With r2SCAN+U, we obtain for NaCuF3 (space group P21/c) an electrons per atom (filled shells, Cu 3d) of 9.1, a band centre from the valence band top (filled shells, Cu 3d) of -3.18 eV, an electrons per atom (filled shells, F 2p) of 5.8 and a band centre from the valence band top (filled shells, F 2p) of -3.24 eV.